DFT results

We ran r2SCAN on tetragonal Er4UC4 [I4/m] and found that its volume of the unit cell (Z = 2) is 309.8 Å³.
We ran SevenNet-l3i5 (machine-learned potential) on CdCuO2 [P-4m2] and found that its volume of the unit cell (Z = 1) is 49.08 Å³.
When LuIn3 [Pm-3m] is calculated with PBE, the volume of the unit cell (4 atoms) is 98.42 Å³.
We ran r2SCAN on BaLaPt50 [R-3] and found that its volume of the unit cell (hexagonal axes, 156 atoms) is 2480 Å³.
When MgV2S6 [C2/m] is calculated with r2SCAN, the volume of the unit cell is 415.1 Å³ and the number of atoms in the cell is 18.
We ran MACE-MPA-0 (machine-learned potential) on tetragonal Ag2CoAl3 [P4/mmm] and found that its volume of the unit cell is 88.40 Å³ and its number of formula units Z is 1.
When tetragonal NbNi2In [P4/mmm] is calculated with PET-OMat-S (machine-learned potential), the volume of the unit cell is 61.82 Å³ and the number of formula units Z is 1.
We ran vdW-DF-C09 on cubic NiFe2 [Fm-3m] and found that its volume of the unit cell is 157.6 Å³ and its number of formula units Z is 4.
We ran r2SCAN+rVV10 on triclinic CsPaCl14 [P1] and found that its volume of the unit cell (16 atoms) is 477.6 Å³.
We ran r2SCAN+U on monoclinic Na3Mo2Br9 [Cm] and found that its volume of the unit cell is 869.4 Å³ and its number of formula units Z is 2.
When Ti2SnS3Se3 [P3m1] is calculated with rev-vdW-DF2, the volume of the unit cell (9 atoms) is 195.4 Å³.
When monoclinic Ga3Al2SiSb4 [C2] is calculated with r2SCAN, the volume of the unit cell (20 atoms) is 551.4 Å³ and the volume per atom is 27.57 Å³.
When tetragonal BaSrCu4O4 [I-4m2] is calculated with rigid-ion Morse (force field) (remark: doubtful: it relaxed to a cell whose proportions differ from the given one's by over 8%), the volume of the unit cell (20 atoms) is 298.2 Å³.
When rhombohedral Hg4SiGe3 [R3m] is calculated with PBEsol, the volume of the unit cell (hexagonal axes) is 611.3 Å³ and the number of formula units Z is 3.
When tetragonal LaZrGe [P4/nmm] is calculated with r2SCAN, the volume of the unit cell (6 atoms) is 154.4 Å³.
We ran BEEF-vdW on wurtzite-stannite Cu2MgSiS4 and found that its volume of the unit cell is 310.7 Å³, its number of formula units Z is 2 and its volume per atom is 19.42 Å³.
When orthorhombic SrMn3HfN5 [Cmcm] is calculated with HSE06, the volume of the unit cell is 499.6 Å³ and the number of formula units Z is 4.
When cubic double perovskite Ba2CaMoO6 is calculated with PET-OMAD-S (machine-learned potential), the volume of the unit cell (40 atoms) is 581.9 Å³.
When tetragonal Ti4NbCo [P4/mmm] is calculated with HSE06 (remark: doubtful), the volume of the unit cell (6 atoms) is 97.27 Å³ and the volume per atom is 16.21 Å³.
We ran PBEsol on trigonal MgPbSnS3 [P3m1] and found that its volume of the unit cell (6 atoms) is 134.3 Å³.
When orthorhombic Sr2WO5 [Pnma] is calculated with r2SCAN, the volume of the unit cell (Z = 4) is 437.8 Å³.
We ran r2SCAN on tetragonal Li2PbSiS4 [I-42m] and found that its volume of the unit cell is 326.2 Å³, its number of formula units Z is 2 and its volume per atom is 20.39 Å³.
When rock-salt NaCl [Fm-3m] is calculated with PET-OMAD-S (machine-learned potential), the volume of the unit cell is 176.6 Å³ and the number of atoms in the cell is 8.
When triclinic BaCu2SnS3Se [P1] is calculated with PBEsol, the volume of the unit cell (Z = 1) is 189.9 Å³.